SrCa2Au (space group P4mm)
functional: BLYP
cell volume V (Z = 1): 142.9 Å³
volume per atom: 35.72 Å³

NaMn2PtAs (space group P4/nmm, no. 129)
functional: r²SCAN
cell volume V (Z = 2): 180.2 Å³

ordered GeS0.75Se0.25 (space group Cmmm, no. 65)
functional: PET-OMat-S (machine-learned potential)
cell volume V (16 atoms): 332.6 Å³
volume per atom: 20.79 Å³

CsAu2Sn2 (space group I4/mmm, no. 139)
functional: r²SCAN
cell volume V (Z = 2): 315.7 Å³